Simulation summary

| compound | symmetry | system | theory | remark | result |
|---|---|---|---|---|---|
| tetragonal Hf$_3$V$_3$Nb$_2$Co$_4$ | I4/mmm | - | PBEsol | - | magnetic moment 0.17 μB per atom |
| Sc5BSe4 | I4/m | (101) surface, ending in half a plane of Sc over Se | r²SCAN | - | surface energy 1.07 J/m² |
| tetragonal ZnInGaTe$_4$ | I$\bar{4}$ | - | r2SCAN+rVV10 shifted to the HSE06 gap | - | theoretical onset above band gap 0.06 eV; onset of direct absorption at 10 per μm 2.62 eV; direct absorption at 589 nm 2.5 per μm; efficiency of an ideal solar cell 0.5 μm thick by direct absorption 22.9 % |
| monoclinic Y$_2$Ta$_2$C$_3$ | C2/m | - | r²SCAN | - | states at the Fermi level 0.35 per eV per atom |
| monoclinic CaGa$_2$TeO$_6$ | C2/c | hole carriers | r2SCAN + SOC | - | highest power factor over relaxation time (300 K) 18 ×10¹⁰ W/(m K² s); highest power factor over relaxation time (600 K) 22 ×10¹⁰ W/(m K² s); highest power factor over relaxation time (900 K) 21 ×10¹⁰ W/(m K² s) |
| tetragonal Ni$_{12}$InSn$_3$ | P4/mmm | - | r²SCAN | - | states at the Fermi level 0.63 per eV per atom |
| trigonal dipotassium sulfite | P$\bar{3}$m1 | - | r²SCAN | without LO-TO splitting | highest zone-center phonon 975 cm⁻¹ |
| Hg3AsS4Cl | P63mc | electrons | r2SCAN + SOC | - | highest power factor over relaxation time (300 K) 4.9 ×10¹⁰ W/(m K² s); highest power factor over relaxation time (600 K) 11 ×10¹⁰ W/(m K² s); highest power factor over relaxation time (900 K) 16 ×10¹⁰ W/(m K² s) |
| tetragonal GaAlTeO$_6$ | P4$_2$nm | T = 600 K | r²SCAN | - | median free path (heat carriers) 33 nm; median speed (heat carriers) 4.4 km/s; median lifetime (heat carriers) 6.1 ps |
| monoclinic Rb$_2$ZrCl$_2$I$_4$ | C2/m | +1.5% (001) biaxial strain, out-of-plane dimension fixed | PBEsol | without LO-TO splitting | highest zone-center phonon 308 cm⁻¹ |
| rhombohedral CdHg$_4$SeTe$_4$ | R3m | (11$\bar{2}$0) in-plane biaxial strain of +1.5% | Stillinger-Weber (force field) | - | energy relative to the unstrained cell 3.135 meV/atom; mean in-plane stress, positive in tension 1.023 GPa |
| ML MoSe$_2$ supported on Cu (111) | - | - | r2SCAN+rVV10 | - | unrelaxed work of separation 0.913 J/m²; spacing 2.49 Å; work function of the contact 4.96 eV; change of vacuum level on adding the sheet -0.573 eV |
| orthorhombic Na$_3$AuGe$_4$ | Pmmn | - | r²SCAN | - | interband ε2 (3 eV) 14; interband ε2 (5 eV) 6.8 |
| monoclinic KBiO$_2$ | C2/c | T = 300 K | r²SCAN | - | lattice thermal conductivity within one 100 nm grain (a) 1.6 W/(m K); lattice thermal conductivity within one 100 nm grain (b) 0.89 W/(m K); lattice thermal conductivity within one 100 nm grain (c) 1.6 W/(m K) |
| tetragonal ScIrGe | P4/nmm | - | r²SCAN | - | field gradient Vzz (Sc) -2.68 ×10²¹ V/m²; field gradient's asymmetry (Sc) 0.00; quadrupole coupling size (Sc) 14.3 MHz; highest NQR line (Sc) 3.05 MHz; field gradient Vzz (Ge) -5.54 ×10²¹ V/m²; field gradient's asymmetry (Ge) 0.00 |
| Ra4TeSeF4 | Cmmm | - | PBEsol | - | formation energy -2.97 eV per atom |
| hexagonal Zr$_5$FePb$_3$ | P6$_3$/mcm | - | r2SCAN + SOC | - | orbital moments (spins along a, Fe) 0.045 μB |
| MnPS3 | R-3 | at 600 K | r2SCAN+rVV10 | - | lattice thermal conductivity (a) 3.0 W/(m K); lattice thermal conductivity (b) 3.0 W/(m K); lattice thermal conductivity (c) 0.84 W/(m K) |
| rhombohedral GaGeS | R$\bar{3}$m | hole carriers | r2SCAN + SOC | The undoped crystal's own electrons and holes change the coefficient by 10 μV/K or more up to 10¹⁸ per cm³ at 600 K and up to 10¹⁹ at 900 K, and the second set's often at heavier doping and lower temperature too. Those values, of which some even have their sign reversed, hang on the gap, and on giving electrons and holes the same relaxation time. r2SCAN usually makes a gap too narrow. HSE06 gives these bands a gap of 0.67 eV | Seebeck coefficient at 900 K (doping 1e+18 per cm³) -10 μV/K; Seebeck coefficient at 900 K (doping 1e+19 per cm³) 239 μV/K; Seebeck coefficient at 900 K (doping 1e+20 per cm³) 182 μV/K |
| orthorhombic Be$_4$MgSe$_4$Te | Imm2 | - | r²SCAN | - | formation energy -0.88 eV per atom |
| Li2BiWO6 | R3 | - | r²SCAN | - | nearest neighbours (W–O) 1.86 Å; nearest neighbours (Li–O) 1.94 Å; nearest neighbours (Bi–O) 2.14 Å |
| monoclinic CsRb$_2$AsF$_6$ | P2$_1$/c | - | r2SCAN + SOC | - | r2SCAN gap with the coupling 4.92 eV |
| tetragonal La$_2$Rh$_4$ZnGe$_3$ | P$\bar{4}$m2 | - | r²SCAN | - | volume 18.5 Å³ per atom |
| monoclinic Cd$_3$(C$_4$O$_4$)$_2$(OH)$_2$ | C2/m | - | r2SCAN+rVV10 | - | electron mass (along b) 0.55 m_e; electron mass (at 6° from [10−1]) 0.58 m_e; electron mass (at 5° from [101]) 0.67 m_e |
| tetragonal Ag$_4$ZnF$_6$ | P4/mnc | - | r²SCAN | - | density 6.66 g/cm³ |
| Heusler ZrPd$_2$In | - | - | WC | - | density of states within about 0.2 eV of the Fermi level 0.692 states/eV per atom; mean Fermi velocity 3.931 10⁵ m/s |
| tetragonal HfPd$_4$Au$_3$ | P4/mmm | - | r²SCAN | - | reflectance (450 nm) 66 %; reflectance (550 nm) 64 %; reflectance (633 nm) 63 %; reflectance (650 nm) 62 % |
| monoclinic Na$_2$RuO$_4$ | P2$_1$/c | - | r²SCAN | - | electron effective mass 4.10 electron masses |
| rhombohedral Nb$_2$MoB$_6$ | R$\bar{3}$m | - | r²SCAN | - | theoretical band gap 0.00 eV |
| tetragonal SrZnAsF(100) surface | P4/nmm | 4.1 Å thick layer | r²SCAN | - | surface electron affinity 2.95 eV |
| cubic ZrRh$_3$B | Pm$\bar{3}$m | hole carriers | HSE06 + SOC | - | highest power factor over relaxation time (with a coefficient of at least 100 microvolt per K, 600 K) 42 ×10¹⁰ W/(m K² s) |
| tetragonal Y$_3$Te$_2$S | I4/mmm | - | r2SCAN+rVV10 | - | band centre from the Fermi level (filled shells, S 3p) -5.53 eV |